Calculated properties

Crystal  Space group  Theory  Remark  Barrier to splitting adsorbed H2O in r2SCAN [eV]  Barrier to splitting gaseous H2O in r2SCAN [eV]  Energy of H2O's fragments side by side in r2SCAN [eV]  Transition-state energy for splitting H2O in r2SCAN [eV]
(0001) Mg₆Sn₂Ge surface  P3̄m1  r²SCAN  on (0001), O next to Mg, H to Mg and Sn  0.98  0.16  0.07  0.164